Computed values

When Ca₂CrF₈ (space group P1̄, triclinic) is calculated with r²SCAN+U, the mean electron mass is 31.00 m_e.
When dilithium peroxide (Li₂O₂) (space group Immm, orthorhombic) is calculated with DFT (r2SCAN), the mean electron mass is 0.77 m_e.